Computed values

Within r2SCAN, tetragonal Hf4MnPd3 (P4/mmm) is found to have a bulk elastic modulus of 165 GPa.
Pt3AlB (R-3c) was studied in r2SCAN, where its bulk elastic modulus equals 224 GPa.
Gd2Au (Pnma) was studied in r2SCAN, where its bulk elastic modulus equals 61 GPa.
SbAs (C2/m) was studied in r²SCAN+rVV10, where its bulk elastic modulus equals 27 GPa.
Within r2SCAN, monoclinic VSiP (C2/m) is found to have a bulk elastic modulus of 180 GPa.
Within r²SCAN+rVV10, monoclinic AgSnP2Se6 (C2) is found to have a bulk elastic modulus of 27 GPa.
rhombohedral Zn4NiO5 (R3m) was studied in r²SCAN+U, where its bulk elastic modulus equals 150 GPa.
monoclinic PrMnO4 (P21/c) was studied in r2SCAN, where its bulk elastic modulus equals 111 GPa.